Computed values

GGA-PBEsol run on zirconium cobalt tin antimonide Zr8Co4SnSb3 (space group Cm) finished: volume = 19.2 Å³/atom
r²SCAN run on Y4GaAsS2 (space group P2/m) finished: volume = 23.3 Å³/atom
r²SCAN run on tantalum tungsten gallium carbide Ta4W2Ga3C3 (space group C2/c) finished: electrons per atom (filled shells, Ga 4p) = 2.2, band centre from the Fermi level (filled shells, Ga 4p) = -3.80 eV, electrons per atom (filled shells, C 2p) = 3.2, band centre from the Fermi level (filled shells, C 2p) = -5.82 eV
r2SCAN+rVV10 run on platinum fluoride PtF4 (space group Cmce) finished: electrons per atom (filled shells, Pt 5d) = 7.4, band centre from the valence band top (filled shells, Pt 5d) = -3.81 eV, electrons per atom (filled shells, F 2p) = 5.5, band centre from the valence band top (filled shells, F 2p) = -3.92 eV